Simulation summary

With HSE06, we obtain for FeRu2In in R-3m a volume of the conventional unit cell (hexagonal axes, Z = 3) of 177.6 Å³.
Calculations on Mg3Ga in Pm-3m with SCAN yield a cell volume (4 atoms) of 80.18 Å³ and a volume per atom of 20.05 Å³.
Calculations on Dy2Hf2O7 in Fd-3m with r2SCAN+rVV10 yield a unit cell volume of 1132 Å³ and a number of formula units Z of 8.
With PET-OMAD-S (machine-learned potential), we obtain for InAl3N3As in P3m1 a unit cell volume of 113.8 Å³ and a number of formula units Z of 1.